DFT results

* Sr2GeO4 in I4/mmm: HSE06 computed band-gap energy 4.59 eV